Calculated properties

| Crystal | Space group | System | Method | Remark | Result | experiment |
|---|---|---|---|---|---|---|
| Pt4CuZn8 | Pmm2, no. 25 | - | r2SCAN | - | resistivity times mean free path along worst axis 23.0 ×10⁻¹⁶ Ω m² | - |
| BaYSe2F | P4/mmm, no. 123 | conduction-band electrons | HSE06+SOC | - | Seebeck coefficient at 600 K (doping 1e+18 per cm³) -483 μV/K; Seebeck coefficient at 600 K (doping 1e+19 per cm³) -288 μV/K; Seebeck coefficient at 600 K (doping 1e+20 per cm³) -120 μV/K | - |
| fluorite CaF2 | - | (F_i–O_F) defect complex | r2SCAN | O_F–F_i(+1) has rearranged away from the named sites; the host may rearrange around O_F(+1) | binding energy (positive if they attract) (O_F(+1) + F_i(0) → O_F–F_i(+1)) 1.90 eV | - |
| Au (100) (Fm-3m)/WC (10-10) (P-6m2) interface, fit 3 | - | - | r²SCAN+rVV10 | - | work of separation 2.84 J/m²; shortest distance across 2.18 Å; contact potential -0.361 eV | - |
| Sr2Ni4InSb3 | P-4m2, no. 115 | - | r2SCAN | - | nearest neighbours (Ni–Sb) 2.56 Å; nearest neighbours (Ni–In) 2.59 Å; nearest neighbours (Sr–Ni) 3.34 Å | - |
| Be4AlO4N | P1, no. 1 | - | r2SCAN | - | net magnetic moment 0.00 μB per atom | - |
| Mg2CdSe3 | Cc | Al on Mg's site, site 4a at 0 0.08 0 | HSE06 | - | transition level above valence band (+1/0) 2.84 eV; transition level below conduction band (+1/0) 0.05 eV | - |
| MgTe2 (100) (Pa-3)/TaON (100) (P21/c) interface | - | - | r²SCAN+rVV10 | - | work of separation 1.10 J/m²; shortest distance across 2.02 Å; interface dipole -0.135 eV | - |
| Ag2HgSiSeS3 | Pmn21, no. 31 | - | r²SCAN+rVV10 | - | shear modulus 14 GPa; Young's modulus 39 GPa | - |
| BP (110) (F-43m)/TiO2 (101) (I41/amd) interface | - | - | r²SCAN+rVV10 | - | work of separation 0.91 J/m²; shortest distance across 1.46 Å; interface dipole 0.29 eV | - |
| YPdIn | P-62m, no. 189 | neutral V_Pd, Wyckoff position 1a at (0, 0, 0), Pd-rich limit | r2SCAN | - | unrelaxed formation energy 1.80 eV; change of net moment 0.0 μB | - |
| AgZn(SO4)2 | C2/m, no. 12 | - | r2SCAN | - | energy above hull 7 meV/atom; cohesive energy 4.03 eV/atom; density 4.13 g/cm³ | - |
| Ra2HgSn | Fm-3m, no. 225 | - | r2SCAN | - | shear modulus 17 GPa; Young's modulus 42 GPa | - |
| ScAl4Sb5 | I-4, no. 82 | - | HSE06 | - | lowest optical phonon at the zone centre (negative if imaginary) 67.22 cm⁻¹ | - |
| IrO2 (100) (P42/mnm)/Cu (110) (Fm-3m) interface | - | - | r²SCAN+rVV10 | - | work of separation 2.41 J/m²; shortest distance across 1.92 Å; contact potential 1.56 eV | - |
| W2Nb2S4Te3Se | Pm, no. 6 | - | LAK | - | calculated band gap 0.00 eV | - |
| ullmannite-type BiIrSe | - | (210) slab, top layer half a layer of Ir, then Bi2Se2 | r2SCAN | - | filled surface states above valence top 0.17 eV; empty surface states below conduction bottom 0.20 eV; tensile surface stress averaged over directions 0.3 N/m | - |
| rock-salt LiBr | - | - | HSE06 | - | calculated band gap 6.31 eV | band gap 7.9 eV |
| Nb21S8 | I4/m, no. 87 | (110) slab, top layer half a layer of Nb, then Nb and S | r2SCAN | - | tensile surface stress averaged over directions 0.8 N/m | - |
| CsHg2InCl4 | P1, no. 1 | - | r²SCAN+rVV10 | - | hole mass (at 6° from a) 0.51 m_e; hole mass (at 18° from the normal to the ab plane) 2.7 m_e; hole mass (at 20° from b) 8.1 m_e | - |
| larnite (Ca2SiO4) | - | (100) slab | r2SCAN | - | surface energy 0.89 J/m² | - |
| Cs3AuSe2 | R-3c, no. 167 | - | r²SCAN+rVV10 | - | volume 43.1 Å³ per atom | - |
| a-Sb21Ge15Se35Te29 | - | - | r²SCAN+rVV10 | a learned potential made the glass | density 5.132 g/cm³; Young's modulus 17.6 GPa; mean coordination 2.59; mean bond length 2.627 Å; formation energy -0.0971 eV/atom | - |
| alpha-Cd3P2 | - | - | LAK | - | formation energy -0.22 eV per atom | formation enthalpy -113 kJ/mol (298 K) |